Compound  Space group  Functional  Remark  Magnetic moment [μB per formula unit]
Rb4Hf2B7N7F12  P1  r²SCAN  -  0.00
rubidium calcium tantalum oxide (Rb2CaTa2O7)  I4/mmm  r2SCAN+rVV10  -  0.00
bismuth nickel oxide (BiNiO3)  R3  HSE06  the magnetic order is undecided  0.00
Ca2SiO4  P212121  r²SCAN  -  0.00
Ba5(BO3)3Br  C2221  PBE0  -  0.00
MoRu intermetallic  P4/mmm  r²SCAN  -  0.00
vanadium manganese silicide (V2Mn4Si5)  Ibam  r²SCAN  -  0.00
LiGdScAl  F-43m  r²SCAN  -  0.00